At the r2SCAN+rVV10 level, ZrBr4 (C2/c) shows a conventional cell volume of 642.0 Å³ and a number of formula units Z of 4.
At the DFT (r2SCAN) level, rhombohedral ZnSr₂Si (R3m) shows a conventional cell volume (hexagonal axes) of 390.8 Å³, a number of formula units Z of 3 and a volume per atom of 32.57 Å³.
At the hybrid DFT (HSE06) level, W2GaC (R3m) shows a conventional cell volume (hexagonal axes, Z = 3) of 157.1 Å³.
At the DFT (r2SCAN) level, CoAl2Si (P21/c) shows a conventional cell volume (Z = 4) of 214.2 Å³.
According to PET-OMat-S (machine-learned potential), In4HgSe3 (Pmn21) has a conventional cell volume (Z = 2) of 555.9 Å³ and a volume per atom of 34.74 Å³.
According to DFT (PBEsol), rhombohedral As₄Te₃ (R-3m) has a conventional cell volume (hexagonal axes, 21 atoms) of 522.0 Å³ and a volume per atom of 24.86 Å³.
At the r2SCANh level, orthorhombic MnEuO₃ shows a conventional cell volume (Z = 4) of 225.2 Å³.
At the DFT (PBEsol) level, orthorhombic Ru₆Ti₅ (Immm) shows a conventional cell volume (22 atoms) of 323.6 Å³.
According to DFT (PBEsol), rhombohedral ZnSiO₃ (R3m) has a conventional cell volume (hexagonal axes) of 142.0 Å³ and a number of atoms in the cell of 15.
At the r2SCAN+rVV10 level, trigonal Sn₉CsSe₁₂S₆ (P-3m1) shows a conventional cell volume (28 atoms) of 922.0 Å³.
According to DFT (r2SCAN), Au4Al (Cmmm) has a conventional cell volume (Z = 2) of 181.0 Å³.
According to DFT (PBEsol), tetragonal MnVTa₂ (P4/mmm) has a conventional cell volume (Z = 1) of 58.32 Å³ and a volume per atom of 14.58 Å³.